First-principles data

According to DFT-HSE06, a Sc self-interstitial (Scᵢ) in O₈ScSe₂V (space group P2₁/c, no. 14) has a transition level ε(3+/+) measured from the VBM of 1.89 eV, a transition level ε(3+/+) measured down from the CBM of 2.07 eV, a transition level ε(+/0) measured from the VBM of 2.45 eV and a donor ionization energy (+/0) of 1.51 eV.
According to DFT-r2SCAN, TaRhPt3 (space group C2/c) has a reflectance trough wavelength of 540 nm and a reflectivity at the dip of 55 %.
At the PBEsol+DMFT at 600 K level, O₄TiV₂ (space group Fd3̄m, no. 227) shows a magnetic-ion PDOS normalized to the total DOS at the poorer DMFT gap edge (0 when the gap is absent or determined by a wide band) of 24 %.
According to r2SCAN+rVV10, the 121Sb Mössbauer resonance in S₈Sb₃TiTl₃ (space group R3̄m, no. 166) has a δIS (Sb, rel. to InSb) of -7.90 mm/s, an antimony nuclear quadrupole coupling e²Qq of 0.86 mm/s, a zz component of the Sb electric-field-gradient tensor in its principal axis system of -1.96 ×10²¹ V/m² and a ηQ(Sb) of 0.70.
According to DFT-r2SCAN, Pd₂SbSn (space group Pmma, no. 51) has an energy width ΔE of the hyperbolic window of 0.00 eV and an average interband ε₂ between 800 and 2500 nm of 38.
At the DFT-r2SCAN level, SrPt2GaGe (space group P4/nmm) shows a Fermi-level density of states g(EF) in the presence of SOC of 0.54 per eV per atom.
According to DFT-HSE06, neutral Se on the Te site (SeTe) (site 3 of 3) in SeSr₆Te₅ (space group C2/m, no. 12) (36-atom simulation cell, with respect to the elemental phases) (remark: doubtful: it includes the strain energy of another functional's geometry) has an energy of formation of -0.49 eV.
According to DFT-HSE06, Cu2FeAsO6 (space group P1) has a theoretical lowest direct bandgap of 2.84 eV.